{"formula": "Ba2RhPt3As4", "sg": "P-4m2", "xc": "DFT (r2SCAN)", "convex hull distance ΔE_hull [meV per atom]": 88, "cohesive energy E_c [eV atom⁻¹]": 4.64, "total DOS at the Fermi energy [per eV per atom]": 0.56, "bare Sommerfeld coefficient [mJ/(mol K²)]": 13.2, "calculated density [g/cm³]": 10.03, "energy of formation including the spin-orbit interaction [eV atom⁻¹]": -0.825}
{"formula": "P", "sg": "P-3m1", "xc": "r²SCAN+rVV10", "S_vib at 50 K [J/(mol K)]": 2.0, "S_vib at 100 K [J/(mol K)]": 6.6, "S_vib at 200 K [J/(mol K)]": 15.9, "S_vib at 298 K [J/(mol K)]": 23.6, "S_vib at 600 K [J/(mol K)]": 39.3, "S_vib at 1000 K [J/(mol K)]": 51.7, "lab value": "P (I-43m): standard entropy 41.1 J/(mol K) (solid of P4 molecules)"}
{"formula": "CuSiS2Se", "sg": "C2/m", "xc": "PBEsol+DMFT", "γ [mJ/(mol K²)]": 8.735}
{"formula": "NbWCo9Cu", "sg": "R3m", "xc": "PBEsol+DMFT", "γ [mJ/(mol K²)]": 111.97}
{"formula": "monoclinic SiAs", "sg": "C2/m", "xc": "r²SCAN+rVV10", "heat capacity at 50 K and constant volume [J/(mol K)]": 10.2, "heat capacity at 100 K and constant volume [J/(mol K)]": 22.4, "heat capacity at 200 K and constant volume [J/(mol K)]": 37.0, "heat capacity at 298 K and constant volume [J/(mol K)]": 43.0, "heat capacity at 600 K and constant volume [J/(mol K)]": 48.0, "heat capacity at 1000 K and constant volume [J/(mol K)]": 49.2}
{"formula": "BaCa5Ag6", "sg": "Cmmm", "xc": "DFT (r2SCAN)", "convex hull distance ΔE_hull [meV per atom]": 51, "cohesive energy E_c [eV atom⁻¹]": 2.72, "total DOS at the Fermi energy [per eV per atom]": 0.74, "bare Sommerfeld coefficient [mJ/(mol K²)]": 20.9, "calculated density [g/cm³]": 5.14}
{"formula": "Ti4GeC2Se", "sg": "P-6m2", "xc": "DFT (r2SCAN)", "convex hull distance ΔE_hull [meV per atom]": 23, "cohesive energy E_c [eV atom⁻¹]": 6.08, "total DOS at the Fermi energy [per eV per atom]": 0.40, "bare Sommerfeld coefficient [mJ/(mol K²)]": 7.60, "calculated density [g/cm³]": 5.69}
{"formula": "ZnAs4", "sg": "P21/c", "xc": "DFT (r2SCAN)", "convex hull distance ΔE_hull [meV per atom]": 76, "cohesive energy E_c [eV atom⁻¹]": 2.65, "total DOS at the Fermi energy [per eV per atom]": 0.03, "bare Sommerfeld coefficient [mJ/(mol K²)]": 0.35, "calculated density [g/cm³]": 5.51}
{"formula": "Ba3Ir2O9", "sg": "P63/mmc", "xc": "a learned potential, harmonic, at constant volume, without any electrons' part, on a structure that the potential relaxed and DFT didn't", "constant-volume heat capacity C_V at 298 K (MLIP, harmonic approximation) [J/(mol K)]": 279}
{"formula": "Ca2Ir2InGe3", "sg": "Cm", "xc": "DFT (r2SCAN)", "convex hull distance ΔE_hull [meV per atom]": 73, "cohesive energy E_c [eV atom⁻¹]": 4.66, "total DOS at the Fermi energy [per eV per atom]": 0.37, "bare Sommerfeld coefficient [mJ/(mol K²)]": 7.04, "calculated density [g/cm³]": 8.40, "energy of formation including the spin-orbit interaction [eV atom⁻¹]": -0.598}
{"formula": "Y2Mo2O7", "sg": "Fd-3m", "case": "+1% biaxial strain in the (001) plane", "xc": "PBEsol+DMFT", "γ [mJ/(mol K²)]": 134.9}
{"formula": "InAlPAs", "sg": "P2221", "xc": "PET-OMAD-S (machine-learned potential)", "lowest ω_opt(Γ) (< 0 if imaginary) [cm-1]": 46.10, "coefficient of linear expansion at 300 K averaged over the three principal axes [ppm/°C]": 3.294, "Grüneisen constant γ at 300 K": 0.425, "Cp (300 K) [J/(mol K)]": 89.76, "entropy at 298.15 K [J/(mol K)]": 122.96}
{"formula": "Ga2Al5", "sg": "R-3m", "xc": "DFT (r2SCAN)", "convex hull distance ΔE_hull [meV per atom]": 156, "cohesive energy E_c [eV atom⁻¹]": 3.22, "total DOS at the Fermi energy [per eV per atom]": 0.39, "bare Sommerfeld coefficient [mJ/(mol K²)]": 6.44, "calculated density [g/cm³]": 3.90}
{"formula": "HgGa4As4S", "sg": "R3m", "xc": "DFT (r2SCAN)", "S_vib at 50 K [J/(mol K)]": 52, "S_vib at 100 K [J/(mol K)]": 129, "S_vib at 200 K [J/(mol K)]": 258, "S_vib at 298 K [J/(mol K)]": 347, "S_vib at 600 K [J/(mol K)]": 515, "S_vib at 1000 K [J/(mol K)]": 641}
{"formula": "MgMnSn4", "sg": "I4/mcm", "xc": "DFT (r2SCAN)", "convex hull distance ΔE_hull [meV per atom]": 90, "cohesive energy E_c [eV atom⁻¹]": 2.99, "total DOS at the Fermi energy [per eV per atom]": 0.45, "bare Sommerfeld coefficient [mJ/(mol K²)]": 6.36, "calculated density [g/cm³]": 6.63, "energy of formation including the spin-orbit interaction [eV atom⁻¹]": 0.009}
{"formula": "Ca2Ni3O8", "sg": "C2/m", "xc": "r²SCAN+U", "S_vib at 50 K [J/(mol K)]": 6, "S_vib at 100 K [J/(mol K)]": 32, "S_vib at 200 K [J/(mol K)]": 112, "S_vib at 298 K [J/(mol K)]": 192, "S_vib at 600 K [J/(mol K)]": 380, "S_vib at 1000 K [J/(mol K)]": 536}
{"formula": "SrZn12", "sg": "Fm-3c", "xc": "r²SCAN, harmonic, at constant volume", "r2SCAN harmonic phonon heat capacity at 298 K [J/(mol K)]": 311}
{"formula": "Sr2NiAsN", "sg": "P4/mmm", "xc": "DFT (r2SCAN)", "convex hull distance ΔE_hull [meV per atom]": 52, "cohesive energy E_c [eV atom⁻¹]": 4.04, "total DOS at the Fermi energy [per eV per atom]": 0.34, "bare Sommerfeld coefficient [mJ/(mol K²)]": 3.95, "calculated density [g/cm³]": 5.10}
{"formula": "Ti4IrN2", "sg": "Cmcm", "xc": "DFT (r2SCAN)", "convex hull distance ΔE_hull [meV per atom]": 43, "cohesive energy E_c [eV atom⁻¹]": 6.52, "total DOS at the Fermi energy [per eV per atom]": 0.39, "bare Sommerfeld coefficient [mJ/(mol K²)]": 6.37, "calculated density [g/cm³]": 7.90, "energy of formation including the spin-orbit interaction [eV atom⁻¹]": -1.455}
{"formula": "NiRuSb6", "sg": "C2/m", "xc": "DFT (r2SCAN)", "convex hull distance ΔE_hull [meV per atom]": 0.0, "cohesive energy E_c [eV atom⁻¹]": 3.49, "total DOS at the Fermi energy [per eV per atom]": 0.014, "bare Sommerfeld coefficient [mJ/(mol K²)]": 0.24, "calculated density [g/cm³]": 7.52, "energy of formation including the spin-orbit interaction [eV atom⁻¹]": -0.208}
{"formula": "La2CuAu4Al3", "sg": "P-4m2", "xc": "DFT (r2SCAN)", "convex hull distance ΔE_hull [meV per atom]": 41, "cohesive energy E_c [eV atom⁻¹]": 4.34, "total DOS at the Fermi energy [per eV per atom]": 0.48, "bare Sommerfeld coefficient [mJ/(mol K²)]": 11.2, "calculated density [g/cm³]": 9.76, "energy of formation including the spin-orbit interaction [eV atom⁻¹]": -0.746}
{"formula": "Sc2HfZr6", "sg": "C2/m", "xc": "DFT (r2SCAN)", "cohesive energy E_c [eV atom⁻¹]": 5.36, "total DOS at the Fermi energy [per eV per atom]": 1.07, "bare Sommerfeld coefficient [mJ/(mol K²)]": 22.59, "calculated density [g/cm³]": 6.40, "energy of formation including the spin-orbit interaction [eV atom⁻¹]": 0.037}
{"formula": "Ti2O(PO4)2·2H2O", "sg": "P-1", "xc": "r²SCAN+rVV10, harmonic", "r2SCAN ratio of the top to the bottom of the first phonon gap (1 if gapless)": 1.01, "vibrational zero-point energy at the r²SCAN level [meV per atom]": 136.6, "harmonic vibrational entropy at 298 K from r2SCAN [J/(mol K)]": 262}
{"formula": "Sc2HfCo3", "sg": "P4/mmm", "xc": "DFT (r2SCAN)", "convex hull distance ΔE_hull [meV per atom]": 0.0, "cohesive energy E_c [eV atom⁻¹]": 5.12, "total DOS at the Fermi energy [per eV per atom]": 0.35, "bare Sommerfeld coefficient [mJ/(mol K²)]": 4.98, "calculated density [g/cm³]": 7.88, "energy of formation including the spin-orbit interaction [eV atom⁻¹]": -0.363}